Simulation summary

We ran a calculation of effective masses (r2SCAN on HSE06+D3's structure, without spin-orbit coupling) on ordered Hg0.5Cd0.5I2 [C2/m, monoclinic] and found that its splitting between the spin-up and spin-down valence band maxima is 0.00 eV.